tetragonal Cu11As [P4/mmm] / DFT (r2SCAN) / unit cell volume 142.4 Å³ / number of formula units Z 1
La2Ni3Si6 [Cmcm] / DFT-PBE / conventional cell volume (44 atoms) 768.7 Å³ / volume per atom 17.47 Å³
CuPt-ordered GaInSb2 [R3m] / DFT-PBEsol / cell volume (hexagonal axes) 376.7 Å³ / number of formula units Z 3 / volume per atom 31.39 Å³
Mg3Zn2Te5 [I-4m2] / DFT-PBEsol / unit cell volume 622.6 Å³ / number of formula units Z 2
tetragonal MoRh8 [I4/mmm] / DFT (r2SCAN) / cell volume (18 atoms) 249.7 Å³
rhombohedral Ag3TaS3Se [R3m] / DFT (r2SCAN) / unit cell volume (hexagonal axes, 24 atoms) 685.8 Å³
cubic ordered Mg0.5Zn0.5Sc [Fm-3m] / BEEF-vdW / unit-cell volume (16 atoms) 333.7 Å³ / volume per atom 20.86 Å³
trigonal AlIn2Ga3As6 [P31m] / DFT-PBEsol / volume of the unit cell 293.6 Å³ / number of atoms in the cell 12 / volume per atom 24.47 Å³
GaAl2BP4 [P3m1] / SevenNet-l3i5 (machine-learned potential) / volume of the conventional unit cell (8 atoms) 148.4 Å³
Pb2SnS2Te [P-3m1] / DFT-PBEsol / unit-cell volume 164.1 Å³ / number of atoms in the cell 6 / volume per atom 27.34 Å³
triclinic C12H12Cl2CuN2O10 [P-1] / r2SCAN+rVV10 / unit cell volume (78 atoms) 789.4 Å³
orthorhombic PdF4 (palladium(IV) fluoride) [Pna2_1] / DFT (r2SCAN) / conventional cell volume (Z = 4) 248.2 Å³
cubic Na6CaBr8 [Fm-3m] / r2SCAN+rVV10 / unit-cell volume (60 atoms) 1646 Å³
vacancy-ordered double perovskite Cs2SnCl6 [Fm-3m] / DFT (r2SCAN) / volume of the conventional unit cell (36 atoms) 1144 Å³
C15 ZrCo2 [Fd-3m] / EAM (force field) / volume of the conventional unit cell 333.0 Å³ / number of atoms in the cell 24
orthorhombic NiSn4 [Ccce] / DFT-PBEsol / unit cell volume (20 atoms) 444.0 Å³